Simulation summary

| Crystal | Space group | Functional | Average imaginary part of the interband relative permittivity (800–2500 nm) |
|---|---|---|---|
| SrMg2AuGe | I4mm | DFT (r2SCAN) | 12 |
| Nb₄SiC₃ | P6₃/mmc | DFT (r2SCAN) | 41 |